Calculated properties

r2SCAN run on Pd/Ge(111) finished: interface energy = -3.21 J/m²
r2SCAN run on CoSi/GaSb(110) finished: interface energy = 1.67 J/m²
r2SCAN run on Hf on CdTe(001) finished: interface energy = 0.13 J/m²
r2SCAN run on RuGa/H-terminated diamond(110) finished: interface energy = 0.27 J/m²
r2SCAN run on LaPd5/c-BN(001) finished: interface energy = 3.51 J/m²
r2SCAN run on IrO2/diamond(111) finished: interface energy = 2.34 J/m²
r2SCAN run on Gd/GaP(110) finished: interface energy = -2.70 J/m²
r2SCAN run on Pt5Ga3 on ZnO(000-1) finished: interface energy = 1.01 J/m²
r2SCAN run on Rh/4H-SiC(000-1) finished: interface energy = -0.32 J/m²